* Pr3Lu3CrSbTe [P-6], element: Cr, hole: whole: r2SCAN, with a whole hole (remark: may be 1 to 2 eV off in a magnet with no gap) first inflection of the Cr K edge with a whole hole 5992.8 eV, first peak of the Cr K edge with a whole hole 5993.6 eV, tallest peak of the Cr K edge with a whole hole 6007.6 eV